DFT results

compound	symmetry	method	n-type conductivity effective mass from HSE06 bands [m_e]
Bi$_2$O$_6$Sr	P$\bar{3}$1m, no. 162	a thermal average over PBEsol's bands (fitted to HSE06's)	0.431
rhombohedral lithium niobate	R3c, no. 161	a thermal average over PBEsol's bands (fitted to HSE06's, with spin-orbit coupling)	1.604